First-principles data

Q: What does r2SCAN+SOC give for Y2FeIn (P4/mmm)?
A: The spin magnetization is 0.24 T.

Task: estimate the r2SCAN+SOC result for Co4Zn5 (I4/mmm).
Answer: spin magnetization 0.66 T

Q: What does r2SCAN+SOC give for Fe$_8$Nb$_3$Pt (P3m1)?
A: The spin magnetization is 1.27 T.

Q: What does r2SCAN+SOC give for CrRu$_4$Ti$_5$ (P4/mmm)?
A: The spin magnetization is 0.12 T.